Q: What does HSE06 give for Ba₂ZnO₃ [No. 15]?
A: The theoretical band gap E_g is 4.4 eV.

Task: estimate the HSE06+D3 result for Na₂InAlS₄ [No. 82].
Answer: theoretical band gap E_g 3.9 eV

Task: estimate the r2SCAN result for Ag₄SrCS [No. 187].
Answer: theoretical band gap E_g 0.0 eV

Task: estimate the r2SCAN result for CaAg₃Au [No. 107].
Answer: theoretical band gap E_g 0.0 eV